{"formula": "C1 Si3", "sg": "#12", "xc": "PBEsol", "unit cell volume (Z = 4) [Å³]": 233.2}
{"formula": "Tl3VS4 (thallium vanadium sulfide)", "sg": "#217", "xc": "r2SCAN", "cell volume (Z = 2) [Å³]": 437.3}